[r²SCAN+rVV10] trigonal GeSb4Te7: unit cell volume (12 atoms) = 379.9 Å³
[MACE-MPA-0 (machine-learned potential)] Ti2Ge [P4/nmm]: unit-cell volume (6 atoms) = 96.28 Å³
[optB88-vdW] B2 RuAl: unit-cell volume (2 atoms) = 27.12 Å³
[r²SCAN] V3Ta3Si2Ge [P-6]: volume of the unit cell = 133.9 Å³, number of atoms in the cell = 9
[DFT-LDA] ZrCuSn [P63mc]: volume of the conventional unit cell (Z = 2) = 107.1 Å³
[r²SCAN] Fe7Nb2Hf4 [R-3m]: unit cell volume (hexagonal axes, 39 atoms) = 596.3 Å³
[r²SCAN] RhV5Si2 [P-4m2]: cell volume = 102.3 Å³, number of atoms in the cell = 8
[r²SCAN+U] MnPbF4 [C2/c]: cell volume = 350.2 Å³, number of atoms in the cell = 24
[PET-OMat-S (machine-learned potential)] LaNiSi2 [R-3m]: unit cell volume (hexagonal axes) = 219.0 Å³, number of formula units Z = 3, volume per atom = 18.25 Å³
[GGA-PBEsol] BaSrSn2F12 [R-3m]: cell volume (hexagonal axes) = 688.5 Å³, number of atoms in the cell = 48
[GGA-PBEsol] Ga2AuRhSr [P4/nmm]: unit cell volume = 197.5 Å³, number of formula units Z = 2
[HISS] Ga2InBAs4 [R3m]: unit cell volume (hexagonal axes) = 515.1 Å³, number of atoms in the cell = 24, volume per atom = 21.46 Å³
[EAM (force field)] face-centered cubic Pb: unit cell volume = 121.2 Å³, number of atoms in the cell = 4, volume per atom = 30.31 Å³
[GGA-PBEsol] AuCu5 [P4/mmm]: unit cell volume = 74.18 Å³, number of formula units Z = 1, volume per atom = 12.36 Å³
[r²SCAN] BaMgGe4 [P6/mmm]: volume of the conventional unit cell = 140.3 Å³, number of formula units Z = 1, volume per atom = 23.39 Å³
[GGA-PBEsol] Na5CuO2Te [P4/mmm]: conventional cell volume = 183.4 Å³, number of formula units Z = 1
[PET-OMat-S (machine-learned potential)] TiRu4Nb3 [I4/mmm]: unit cell volume = 252.3 Å³, number of formula units Z = 2
[optPBE-vdW] VRhIn [P4/nmm]: cell volume (Z = 2) = 102.3 Å³
[HISS] Al2Mo [Pmmn]: cell volume V (Z = 2) = 90.93 Å³, volume per atom = 15.16 Å³
[PET-MAD-S 1.6 (machine-learned potential)] rock-salt AlAs [Fm-3m]: volume of the conventional unit cell = 146.5 Å³, number of formula units Z = 4
[GGA-PBEsol] RuZrGe [Pnma]: cell volume V = 197.5 Å³, number of atoms in the cell = 12
[r²SCAN+rVV10] HoOCl [P4/ncc]: cell volume = 1171 Å³, number of formula units Z = 20, volume per atom = 19.51 Å³
[r²SCAN] Zn9Ir2Ca [I41/amd]: conventional cell volume (Z = 4) = 754.1 Å³
[r²SCAN] Sc2MgO4 [Imma]: unit cell volume (Z = 4) = 329.6 Å³
[r²SCAN+rVV10] C22H8F8I4 [P-1]: unit-cell volume = 578.3 Å³, number of formula units Z = 1, volume per atom = 13.77 Å³
[GGA-PBE] AlScN2 [P4/mmm]: volume of the unit cell = 40.82 Å³, number of formula units Z = 1
[r²SCAN] Li3Au [Fm-3m]: cell volume (16 atoms) = 245.0 Å³
[PET-OMat-S (machine-learned potential)] TiHfGe [P-62m]: conventional cell volume (9 atoms) = 160.6 Å³
[PET-OMat-S (machine-learned potential)] V2SiGe [Pmc21]: volume of the conventional unit cell = 111.4 Å³, number of formula units Z = 2
[r²SCAN] NiRh2ScB [P4/mmm]: unit cell volume = 65.26 Å³, number of atoms in the cell = 5
[DFT-LDA] Sc2O3 [P42/mcm]: unit cell volume (Z = 2) = 124.8 Å³, volume per atom = 12.48 Å³
[PET-OMat-S (machine-learned potential)] VNbTa2O10 [Pm]: unit cell volume = 194.6 Å³, number of atoms in the cell = 14